Computed values

Formula, Symmetry, System, Functional, Result, experimental value
zinc-blende aluminum phosphide, "F-43m, no. 216", -, PBE, longitudinal speed of sound in a polycrystal 7.948 km/s; transverse speed of sound in a polycrystal 4.522 km/s; elastic Debye temperature 543.6 K, Debye temperature 687 K (300 K)
Bi2Po2Te, "R-3m, no. 166", -, r2SCAN with spin-orbit coupling, inversion energy by r2SCAN (negative if inverted) -1.17 eV, -
rubidium tetrafluoroferrate(III), "P4/mmm, no. 123", -, r2SCAN, density 3.74 g/cm³; energy above competing phases 14 meV/atom; cohesive energy 4.29 eV/atom, -
lithium iron nitride, "P21/m, no. 11", -, r2SCAN, energy of formation -0.5 eV/atom, -
dihafnium sulfide, "P63/mmc, no. 194", -, r2SCAN, energy of formation -1.1 eV/atom, -
Cr2B2O5, "P-1, no. 2", -, r2SCAN+U+rVV10, energy of formation -2.3 eV/atom, -
NbW3, "Pm-3m, no. 221", -, PBEsol, density 16.24 g/cm³; mean distance to the nearest neighbour 2.856 Å; lattice constant a 4.039 Å; mean distance from the W site to its 12 nearest neighbours 2.856 Å, -
silver chromium diselenide, "P63mc, no. 186", -, r2SCAN, density 6.23 g/cm³; energy above competing phases -9 meV/atom; cohesive energy 3.43 eV/atom, -
SCl4, P2/c, -, the Bethe-Salpeter equation (on r2SCAN's bands), binding energy of the lowest singlet exciton by the Bethe-Salpeter equation 0.980 eV; height of the first bright exciton above the lowest singlet 0.000 meV; height of the lowest singlet exciton above the lowest triplet 934.7 meV, -
HfSiC2, "R3m, no. 160", (0001) in-plane biaxial strain of +2.4%, MACE-MPA-0 (machine-learned potential), "energy relative to the unstrained cell 10.23 meV/atom; mean in-plane stress, positive in tension 4.758 GPa", -
LiTlCl4, "I-4, no. 82", -, r2SCAN+rVV10, hydrostatic piezoelectric coefficient 0.0 pC/N; largest piezoelectric shear coefficient 37.1 pC/N; largest coupling of a shear thickness vibration 12.5 %, -
Li17Sr2, "C2/m, no. 12", -, r2SCAN, density 1.02 g/cm³; energy above competing phases 10 meV/atom; cohesive energy 1.59 eV/atom; states at Fermi level 0.49 per eV per atom, -